DFT results

a-Ti0.7Ca0.3O1.7 gate dielectric on Si3Ge | dielectric-dependent PBE0 (remark: a learned potential made the glass; this method failed its lab check) | computed dielectric film band gap (Eg) 5.105 eV